antifluorite Na2Se (space group Fm-3m); PBEsol; unit-cell volume: 311.8 Å³; number of formula units Z: 4